Within r2SCAN+rVV10, ZnSnSe2 (Pna2_1) is found to have a heat of formation of -0.53 eV per atom.

Within DD-RSH-CAM, Mo on Al's site in YAG (Y3Al5O12) (Ia-3d) (site 16a at 0 0 0) is found to have a (2+/3+) defect level above the top of the valence band of 2.22 eV, a (2+/3+) defect level below the bottom of the conduction band of 5.93 eV, a (+/2+) defect level above the top of the valence band of 3.23 eV, a (+/2+) defect level below the bottom of the conduction band of 4.91 eV, a (0/+) defect level above the top of the valence band of 4.38 eV and a (0/+) defect level below the bottom of the conduction band of 3.76 eV.

Cs2Ag2Cu2TaVTe8 (P1) was studied in r2SCAN+rVV10, where its volume per atom equals 33.0 Å3/atom.

Within MACE-MPA-0 (a learned potential that was trained on PBE), at its own relaxed structure and not DFT's, TaCl5 (C2/m) is found to have a heat of formation of -1.35 eV per atom. Experiment gives it a formation enthalpy of -859 kJ/mol (monoclinic, 298 K).

La2CoNi (R3m) was studied in r2SCAN+rVV10, where its 5d orbital population per La atom (occupied states) equals 2.3, its occupied La 5d band centre relative to EF equals -1.70 eV, its 4f orbital population per La atom (occupied states) equals 0.2, its occupied La 4f band centre relative to EF equals -1.58 eV, its 3d orbital population per Co atom (occupied states) equals 7.9 and its occupied Co 3d band centre relative to EF equals -1.77 eV.

Within Ziman's formula (on r2SCAN's electron-phonon coupling, with PBEsol's spin-orbit correction), Hf4CN3 (Pm-3m) (spin-orbit: if heavy) is found to have a r2SCAN phonon-limited temperature coefficient of resistivity α at room temperature with any correction for spin-orbit coupling of 0.423 % per K.

Ti2VPdN (P4/mmm) was studied in r2SCAN, where its V NQCC (absolute value) equals 10.8 MHz, its highest zero-field quadrupole resonance frequency of the V nuclei equals 2.31 MHz, its nitrogen electric field gradient (Vzz) equals -0.89 ×10²¹ V/m², its asymmetry parameter of the electric field gradient at N equals 0.00, its N NQCC (absolute value) equals 0.442 MHz and its highest zero-field quadrupole resonance frequency of the N nuclei equals 0.331 MHz.

Within r2SCAN+rVV10, SnGeTe2 (R-3m) is found to have a shear modulus of 38.6 GPa, an elastic modulus (E) of 92.1 GPa, a lateral contraction ratio ν of 0.19, a crystal density of 6.41 g/cc, a B of 50.1 GPa and a universal elastic anisotropy (AU) of 1.8.

Within HSE06, LuGeTe3 (P-31m) is found to have a calculated band gap Eg of 1.20 eV.

Sc3Ag2 (I4/mmm) was studied in PET-OMat-S (machine-learned potential), where its shear modulus (VRH average) equals 30.68 GPa, its Hill-averaged Young's modulus equals 79.82 GPa, its C11 equals 93.59 GPa, its C12 equals 52.58 GPa, its C13 equals 57.78 GPa and its C33 equals 78.72 GPa.

RbSmCdCl6 (P-31c) was studied in r2SCAN+rVV10, where its electron eff. mass (ab plane) equals 0.81 m_e and its electron effective mass along the c axis equals 7.1 m_e.

Within DD-r2SCANH, a neutral Ca vacancy in pyrochlore Ca2Sb2O7 (44-atom supercell) is found to have a calculated largest energy gap near the Fermi level of 3.320 eV, a calculated HOMO-LUMO gap of 3.320 eV, a net magnetic moment of the simulation cell (spin only) of 2 μ_B and a largest atomic spin magnetic moment of 0.899 μ_B. Measurements on undoped Ca2Sb2O7 (weberite, Imma) find a band gap of 3.9 eV.

Cu2ZnSnS4 (I-42m) was studied in r2SCAN + spin-orbit coupling (remark: The undoped crystal's own electrons and holes change the coefficient by 10 μV/K or more up to 10¹⁹ per cm³ at 600 K and up to 10²⁰ at 900 K, and the second set's often at heavier doping and lower temperature too. Those values, of which some even have their sign reversed, hang on the gap, and on giving electrons and holes the same relaxation time. r2SCAN usually makes a gap too narrow. HSE06 gives these bands a gap of 1.16 eV), where its intrinsic Seebeck coefficient at room temperature equals -388 uV/K, its intrinsic Seebeck coefficient at 600 K equals -176 uV/K and its intrinsic Seebeck coefficient at 900 K equals -114 uV/K.

Zr3C2 (C2/m) was studied in r2SCAN, where its 4d orbital population per Zr atom (occupied states) equals 2.8, its 2p orbital population per C atom (occupied states) equals 3.3 and its occupied C 2p band centre relative to EF equals -2.93 eV.

ordered Mg0.25Zn0.75Se0.75Te0.25 (Amm2) was studied in HSE06, where its calculated min. direct gap equals 2.120 eV and its hole effective mass mh* harmonically averaged over directions equals 0.301 m_e.

Within optB88-vdW, Na2RhO2F (P-3m1) is found to have a volume per atom of 11.5 Å3/atom.